compound & symmetry & method & remark & result \\
\hline
tetragonal La3Si2 & P4/mbm, #127 & r2SCAN0 & - & conventional cell volume (10 atoms) 285.1 Å³ \\
Hf3O7 & C2/m & r2SCAN+rVV10 & - & volume of the unit cell 1864 Å³; number of formula units Z 16 \\
monoclinic CsH5KP & Cm, #8 & DFT-PBEsol & - & cell volume 284.8 Å³; number of formula units Z 2 \\
orthorhombic PtRu2 & Immm, #71 & DFT-PBEsol & - & unit-cell volume (Z = 2) 83.21 Å³ \\
triclinic H6Li2O10SSe & P1, #1 & r2SCAN+D3(BJ)-ATM & doubtful: this method may have relaxed the cell to another structure than the given one & cell volume (Z = 1) 187.8 Å³ \\
rhombohedral BF7RbSb & R3, #146 & DFT (r2SCAN) & - & unit cell volume (hexagonal axes) 507.9 Å³; number of formula units Z 3; volume per atom 16.93 Å³ \\
tetragonal cadmium sulfide & P42/mnm, #136 & MACE-MPA-0 (machine-learned potential) & - & unit cell volume 221.5 Å³; number of formula units Z 4 \\
BaPdZn3 & Pm-3m & hybrid DFT (HSE06) & - & unit-cell volume 119.6 Å³; number of formula units Z 1 \\